BaCO$_3$ (barium carbonate) (Pmmn)
functional: DFT (r2SCAN)
net moment per formula unit: 0.00 μB

NaMn3O2F6 (P21/c)
functional: PBE+U
remark: another spin order may be lower
net moment per formula unit: 12.0 μB